DFT results

crystal & space group & functional & magnetization M [Bohr magnetons per atom] \\
\hline
orthorhombic BaMg$_2$Pd & Cmcm & r²SCAN & 0.0 \\